At the r2SCAN level, Ti<sub>6</sub>BeSb<sub>2</sub> [P-62m, hexagonal] shows a N_3d(E<sub>F</sub>) of Ti in states/(eV·Ti atom) of 0.82, a N_5s(E<sub>F</sub>) of Sb in states/(eV·Sb atom) of 0.003 and a N_5p(E<sub>F</sub>) of Sb in states/(eV·Sb atom) of 0.054.